Ti-Mo-Cu compound Ti2MoCu (space group Fm-3m, cubic)
functional: EAM (force field)
volume of the conventional unit cell: 255.1 Å³
number of formula units Z: 4
volume per atom: 15.94 Å³

magnesium thallium chloride (MgTlCl3) (space group Pm-3m, cubic)
functional: TPSS
volume of the conventional unit cell: 124.6 Å³
number of formula units Z: 1